We ran optB86b-vdW on rhombohedral RhSr₂Ge [R3m] and found that its volume of the conventional unit cell (hexagonal axes, Z = 3) is 385.3 Å³. When tetragonal AuNb₈ [I4/mmm] is calculated with DFT (r2SCAN), the unit cell volume is 322.7 Å³ and the number of atoms in the cell is 18. When In2Sn5 [R-3m] is calculated with DFT (r2SCAN), the unit cell volume (hexagonal axes, 21 atoms) is 567.0 Å³. We ran DFT (r2SCAN) on monoclinic Ga₃ZnHf₃ [C2/m] and found that its cell volume (28 atoms) is 495.0 Å³.